DFT results

Calculations on rhombohedral KTiC<sub>2</sub>N<sub>4</sub> in R-3m (double counting: fixed, bands: r2scan, kelvin: 600) with r²SCAN+DMFT at 600 K with no U on the anions and a fixed double counting yield a magnetic ions' share of the states at the poorer edge of the gap by DMFT, taken as 0 if there is no gap or a wide band sets it of 86 %.

Calculations on D019 Ir<sub>3</sub>W with PET-OMat-S (machine-learned potential) yield a lowest optical phonon at the zone centre (negative if imaginary) of 81.79 cm⁻¹.

With DFT-r2SCAN, we obtain for hexagonal CuTi<sub>5</sub> in P-62m a colour CIELAB (L*) of 82, a colour CIELAB (a*) of 0.00, a colour CIELAB (b*) of 5 and a colour CIELAB (C*) of 5.

With DFT-r2SCAN, we obtain for tetragonal Sn<sub>4</sub>AuPd<sub>3</sub>Sr<sub>2</sub> in P-4m2 a mean Bader charge (Sr) of 1.43 e, a mean Bader charge (Pd) of -0.89 e, a mean Bader charge (Au) of -0.95 e and a mean Bader charge (Sn) of 0.19 e.

Calculations on face-centered cubic Ag(111)/cubic Cu<sub>3</sub>VS<sub>4</sub>(110) with r²SCAN+rVV10 (remark: this method failed a lab check: work of separation) yield a work of separation of 1.02 J/m².

With DFT-HSE06, we obtain for SrLi2SiTe4 in I222, #23 a volume of 30.0 Å³/atom.

With DFT-r2SCAN, we obtain for monoclinic ZnRh<sub>4</sub>Ni<sub>2</sub> in C2/m a plasma frequency of 3.15 eV, a rms Fermi velocity of 2.29 ×10⁵ m/s, a resistivity times mean free path of 13.1 ×10⁻¹⁶ Ω m², a lowest plasma frequency of 2.77 eV, a highest plasma frequency of 3.43 eV and a resistivity times mean free path along best axis of 11.5 ×10⁻¹⁶ Ω m².

With SevenNet-l3i5 (machine-learned potential), we obtain for CaIrRhO6 in P-31m a lowest optical phonon at the zone centre (negative if imaginary) of 51.72 cm⁻¹.

Calculations on CaHOF in R3m with DFT-PBEsol yield a static permittivity of 5.7.

With DFT-HSE06, we obtain for KYHf3CN4 in R3m (temperature: 300) a lattice thermal conductivity in its best direction at 300 K by the Boltzmann equation in HSE06 of 21.37 W/(m K), a mean lattice thermal conductivity with one isotope of each element at 300 K by the Boltzmann equation in HSE06 of 15.79 W/(m K), a share of the heat-carrying phonons' scattering that is by four-phonon collisions at 300 K by the Boltzmann equation in HSE06 of 8.7 %, a free path beyond which half of the heat is carried at 300 K by the Boltzmann equation in HSE06 of 29.6 nm, a lattice thermal conductivity along a at 300 K by the Boltzmann equation in HSE06 of 21.37 W/(m K) and a lattice thermal conductivity along b at 300 K by the Boltzmann equation in HSE06 of 21.37 W/(m K).

With DFT-r2SCAN, we obtain for monoclinic CrAlIn<sub>2</sub>Se<sub>6</sub> in C2/c a volume of 24.4 Å³/atom.

With DFT-r2SCAN, we obtain for hexagonal AlZn<sub>3</sub>Ta<sub>2</sub> in P6<sub>3</sub>/mmc (remark: metallic, and in good metals electrons carry most of the heat) a bulk over shear modulus of 1.53, a longitudinal sound speed of 5.37 km/s, a transverse sound speed of 3.17 km/s, a mean sound speed of 3.51 km/s, a Debye temperature of 427 K and a minimum lattice thermal conductivity of 1.1 W/(m K).

With DFT-r2SCAN, we obtain for Ca2HoMoO6 in P21/c (remark: 4f levels left out) a computed band gap of 0.08 eV.

Calculations on delafossite AgLuO<sub>2</sub> in R-3m (at 300 K) with DFT-r2SCAN yield a frequency below which heat is carried in 100 nm grains (50%) of 90 cm-1 and a frequency below which heat is carried in 100 nm grains (90%) of 207 cm-1.

With DFT-r2SCAN, we obtain for tetragonal MgCu<sub>2</sub>O<sub>4</sub> in I4<sub>1</sub>/amd a bulk over shear modulus of 2.81, a longitudinal sound speed of 5.17 km/s, a transverse sound speed of 2.54 km/s, a mean sound speed of 2.85 km/s, a Debye temperature of 379 K and a minimum lattice thermal conductivity of 1.1 W/(m K).

Calculations on Cu6OF11 in P1 with DFT-r2SCAN yield a spin polarisation of current of -99 %.